Simulation summary

compound & symmetry & functional & m*_h,a [m_e] & b-axis hole effective mass [m_e] & effective hole mass along the crystallographic c axis [m_e] \\
\hline
orthorhombic KLiThS₃ & #63 & r²SCAN+rVV10 & 1.0 & 2.5 & 5.8 \\